We ran r²SCAN+U+rVV10 on MnRuO3(SO4) in Cmc21 and found that its formation energy is -1.34 eV atom⁻¹. When monoclinic WMnNdKO6 in P21, No. 4 is calculated with r²SCAN+U, the formation energy is -2.67 eV atom⁻¹. We ran r²SCAN+rVV10 on monoclinic C6H2N3Cl3 in P21, No. 4 and found that its formation energy is 0.11 eV atom⁻¹. When orthorhombic In2Rh in Fddd, No. 70 is calculated with DFT (r2SCAN), the formation energy is -0.41 eV atom⁻¹. We ran PBE0 on rhombohedral K3B6O10Br in R3m, No. 160 and found that its formation energy is -2.46 eV atom⁻¹. We ran hybrid DFT (HSE06) on monoclinic ordered HfTe0.75Se0.25 in C2, No. 5 and found that its formation energy is -0.90 eV atom⁻¹. When monoclinic ordered Sn0.75Ge0.25S0.5Se1.5 in Pm, No. 6 is calculated with rev-vdW-DF2, the formation energy is -0.29 eV atom⁻¹. We ran r²SCAN+D3(BJ) on trigonal ordered Mg0.25Cd0.75Se0.5Te0.5 in P3m1, No. 156 (remark: doubtful: it includes the strain energy of another functional's geometry) and found that its formation energy is -0.73 eV atom⁻¹. We ran DFT (r2SCAN) on rhombohedral PtNi8La2Ca in R-3m, No. 166 and found that its formation energy is -0.33 eV atom⁻¹. We ran PET-OMat-S (machine-learned potential) on tetragonal Ni4Sc8AgLi3 in I4/mmm, No. 139 and found that its formation energy is -0.26 eV atom⁻¹. When rhombohedral InSbSe2 in R-3m, No. 166 is calculated with r²SCAN+rVV10, the formation energy is -0.32 eV atom⁻¹. We ran DFT (PBEsol) on trigonal NiLiCsF6 in P312, No. 149 and found that its formation energy is -2.20 eV atom⁻¹.